When Ca₂Zn₃Si (space group R3̄m, No. 166) is calculated with PBE, the unit-cell volume (hexagonal axes) is 353.7 Å³ and the number of formula units Z is 3.